{"formula": "InRu5Ti4", "sg": "P4/mmm, no. 123", "xc": "r2SCAN", "ħω_p [eV]": 3.81, "square root of the mean-square Fermi velocity [×10⁵ m/s]": 5.84, "resistivity–mean free path product (ρλ) [×10⁻¹⁶ Ω m²]": 21.6, "ωp,min [eV]": 2.80, "largest principal plasma frequency [eV]": 4.23, "product of resistivity and electron mean free path along the most favourable axis [×10⁻¹⁶ Ω m²]": 17.8}
{"formula": "Y3ONTe2", "sg": "Pnma", "case": "at 600 K", "xc": "r2SCAN", "cubic anharmonicity of the forces at classical thermal amplitudes as a percentage of the harmonic term": 22, "percentage share of four-phonon interactions in the scattering of heat-conducting phonons": 12, "percentage contribution of tunneling to thermal conductivity": 17}